Computed values

- CuInNi4Se8 [F-43m]: HSE06 theoretical single-spin-channel band gap 1.50 eV
- CaAgMnCl6 [P-31c]: HSE06 theoretical single-spin-channel band gap 4.88 eV
- C4Cd3O12Rb [R32]: HSE06 theoretical single-spin-channel band gap 5.45 eV
- Ba8Mn3N8 [C2/m]: HSE06 theoretical single-spin-channel band gap 0.60 eV
- CuFr2O2 [I4/mmm]: HSE06 theoretical single-spin-channel band gap 3.94 eV
- Mn2Pt2O7 [Fd-3m]: HSE06 theoretical single-spin-channel band gap 3.70 eV
- Cu2Co3MnO8 [P4332]: HSE06 theoretical single-spin-channel band gap 3.71 eV